Pt2DyGe2 (I4/mmm)
functional: r²SCAN
DOS at EF: 0.47 per eV per atom